According to r²SCAN, CsThMo2O8Cl [P21/c, #14] has a mean Bader basin volume (Cs) of 38.4 Å³, a mean Bader basin volume (Th) of 17.4 Å³, a mean Bader basin volume (Mo) of 10.9 Å³, a mean Bader basin volume (O) of 16.9 Å³ and a mean Bader basin volume (Cl) of 33.9 Å³.
At the r²SCAN level, the (001) face of UAsP [P4/nmm, #129] (terminated by a half-occupied layer of As over U) shows an outer atoms move out from slab middle (As) of -0.76 Å.
According to HISS, NiAs-type SnCu [P63/mmc] (+2% biaxial strain in the (0001) plane, other dimensions held) has a calculated band gap of 0.00 eV.
According to r²SCAN+U, NaSrFeF6 [P212121] has a vibrational free energy (50 K) of 46 meV/atom, a vibrational free energy (100 K) of 44 meV/atom, a vibrational free energy (200 K) of 30 meV/atom, a vibrational free energy (298 K) of 6 meV/atom, a vibrational free energy (600 K) of -104 meV/atom and a vibrational free energy (1000 K) of -309 meV/atom.
According to r²SCAN, Lu3BC3 [Cmcm, #63] has a phonon-limited resistivity at 300 K of 46.0 μΩ cm.
At the r²SCAN+rVV10 level, C15H14N2O6 [P-1] shows a hole mass (at 12° from [1−10]) of 4.3 m_e, a hole mass (at 19° from a) of 9.7 m_e and a hole mass (at 7° from the normal to the ab plane) of 43 m_e.
At the LDA level, PoGa2Se4 [I4/m] shows a lowest optical phonon at the zone centre (negative if imaginary) of 77.35 cm⁻¹.
At the r²SCAN level, ZnMg3S3Se [R3m, #160] ((11-20) plane strained biaxially by +1.5%) shows a lowest optical phonon at the zone centre (negative if imaginary) of 45.06 cm⁻¹, a mean electronic relative permittivity of 4.287 and a long-wavelength refractive index (mean over directions) of 2.071.
According to r²SCAN+U, Mg2Fe3O8 (magnesium iron oxide) [C2/m, #12] has an electrons per atom (filled shells, Fe 3d) of 5.6, a band centre from the Fermi level (filled shells, Fe 3d) of -6.11 eV, an electrons per atom (filled shells, O 2p) of 5.1 and a band centre from the Fermi level (filled shells, O 2p) of -3.28 eV.
According to r²SCANh, Li27Mg6Mn5N22 [P1] has a calculated least direct gap of 0.64 eV, a density of 2.57 g/cm³ and an energy above competing phases of 44 meV/atom.
At the r²SCAN+rVV10 level, AgPb4O4Cl [P4/n, #85] shows a mean Bader basin volume (Ag) of 18.8 Å³, a mean Bader basin volume (Pb) of 26.5 Å³, a mean Bader basin volume (O) of 14.0 Å³ and a mean Bader basin volume (Cl) of 27.2 Å³.
According to r²SCAN+rVV10, Cs2Tm2US6 (cesium thulium uranium sulfide) [C2/m, #12] has a formation energy of -2.08 eV/atom.
According to r²SCAN, the (210) face of SnS2 (tin sulfide) [Fd-3m, #227] (terminated by 0.5 S (out of SnS2) over SnS1.5 (out of SnS2) and SnS2) has a surface energy of 0.38 J/m2.
According to r²SCAN+rVV10, P21/m TaSe3(001) on Ia-3d Y3Al5O12(110) has a shortest distance across of 1.79 Å.
According to r²SCAN, Mg4NiPd2 [R-3m] has a unscreened plasma energy of free electrons of 5.54 eV, a least unscreened plasma energy over polarisations of 5.45 eV, a lowest plasmon of 7.19 eV, a plasmonic quality −ε1/ε2 at 633 nm of 0.76, a sunlight absorbed by an opaque piece of 28 % and a daylight through a 10 nm film of 31 %.
According to r²SCAN+U, Ba4Pu3O10 (barium plutonium oxide) [C2/m, #12] has a sizes of spin moments (with spin-orbit coupling, Pu) of 3.37 μB.
According to r²SCAN, Y4ZrRh6Ge6 [Im-3m] has a volume of 18.1 Å³/atom.
At the HSE level, Y vacancy in YAlO3 [Pnma] shows an emission width at 300 K (electron capture at charge -2) of 0.75 eV.
According to GGA-PBEsol, TaWSi2C4 [P3m1, #156] has a lowest optical phonon at the zone centre (negative if imaginary) of 70.08 cm⁻¹.
At the r²SCAN+rVV10 level, Rh(111)/zircon-structured ScPO4(100) (remark: this method failed a lab check: a work of adhesion's change between two substrates) shows a work of separation of 0.83 J/m², a work of adhesion (at most twice the metal's surface energy) of 0.83 J/m² and a contact angle of 134 degrees.
At the r²SCAN with HSE06 band edges level, Nd at the Sn position in tin(II) oxysulfate (Sn₂O(SO₄)) [No. 114] (at (0.01, 0.16, 0.13) on a 8e lattice site) (remark: 4f levels left out) shows a transition level above valence band (+1/0) of 3.16 eV and a transition level below conduction band (+1/0) of 1.43 eV.
At the r²SCAN level, hexagonal Ta2N [P-31m, #162] (without spin polarization) shows a volume of 13.3 Å³/atom.
At the r²SCAN+rVV10 level, SiC(110) (F-43m) covered by Pd5B2(100) (remark: this method failed a lab check: work of separation) shows a work of separation of 2.77 J/m².
At the r²SCAN+rVV10 level, a-SiO1.854N0.098 (remark: a learned potential made the glass; the cells have voids) shows an electronic dielectric constant of 2.20 and a static dielectric constant of 3.93.
According to r²SCAN, CaY12Co6 [Im-3] has a site moments (Ca) of 0.08 μB, a site moments (Y) of -0.12 μB and a site moments (Co) of 0.97 μB.
At the r²SCAN+rVV10 level, Cs4SnGe3Cl12 [Im-3m] shows an energy above hull of 41 meV/atom, a cohesive energy of 3.33 eV/atom, a density of 3.59 g/cm³ and a formation energy with spin-orbit coupling of -1.604 eV/atom.
At the r²SCAN level, the (001) face of Sc2WO6 (scandium tungsten oxide) [P42/mnm, #136] (terminated by Sc over 2 O) shows a surface energy of 1.48 J/m2.
At the r²SCAN level, the (0001) face of α-rhombohedral B (terminated by B over B and B, from the bulk band edges) shows a surface electron affinity of 4.23 eV.
According to r²SCAN+rVV10 with HSE06 band edges, TbZn(110) on MgAs4(101) (remark: this method failed a lab check: a barrier's change between two metals on one substrate; 4f levels left out) has an electron barrier of 0.502 eV and a hole barrier of 0.900 eV.
At the r²SCAN level, beta-BaZn2P2 shows a nearest neighbours (Zn–P) of 2.47 Å and a nearest neighbours (Ba–P) of 3.40 Å.
At the r²SCAN with HSE06 band edges level, N_In in InGa3N4 (indium gallium nitride) [Cm, #8] shows an emission width at 300 K (hole capture at charge 0) of 0.39 eV.
According to r²SCAN+rVV10 and r²SCAN, Sr2MgBiP (strontium magnesium bismuth phosphide) [Cmc21, #36] has a strongest Raman line of 68 cm-1, a strongest Raman line percent of area of 30, a strongest Raman line efficiency of 1100 ×10⁻⁹ per cm per sr, a total Raman efficiency of 3700 ×10⁻⁹ per cm per sr and a mean electronic permittivity of 8.52.